Calculated properties

| crystal | space group | system | method | remark | result |
|---|---|---|---|---|---|
| Y4ZrN5 | I4/m | - | r²SCAN | - | shear modulus 139 GPa; Young's modulus 334 GPa; Poisson ratio 0.20; density 6.13 g/cm³; hydrostatic bulk modulus 187 GPa; universal anisotropy index 0.00 |
| Al3GaSb4 | P-43m, no. 215 | - | r2SCAN+rVV10 | - | bulk modulus 57 GPa |
| akimotoite (MgSiO3) | R-3, no. 148 | F incorporated on the O sublattice (FO) | r2SCAN with HSE06 band edges | - | transition level above valence band (+1/-1) 6.87 eV; transition level below conduction band (+1/-1) 1.26 eV |
| Pa2Tl3NaTe6 | C2/m, no. 12 | - | r2SCAN+rVV10 | - | formation energy -0.80 eV per atom |
| AgPd6Mo2 | P-6m2, no. 187 | - | r²SCAN | - | nearest neighbours (Pd–Pd) 2.65 Å; nearest neighbours (Mo–Pd) 2.69 Å; nearest neighbours (Ag–Ag) 2.79 Å |
| Pd3IrGe4 | Pm, no. 6 | - | r²SCAN | - | bulk modulus 151 GPa |
| CdAg2SiTe4 | I-42m, no. 121 | conduction electrons | HSE06+SOC | - | Seebeck coefficient at 300 K (doping 1e+18 per cm³) -218 μV/K; Seebeck coefficient at 300 K (doping 1e+19 per cm³) -80 μV/K; Seebeck coefficient at 300 K (doping 1e+20 per cm³) -60 μV/K |
| Au3Li2NaC6 | R32, no. 155 | - | WC | doubtful: it includes the strain energy of another functional's geometry | formation energy 0.33 eV per atom |